* SnC (space group Cm, #8): DFT (r2SCAN) cell volume V 197.0 Å³, number of formula units Z 6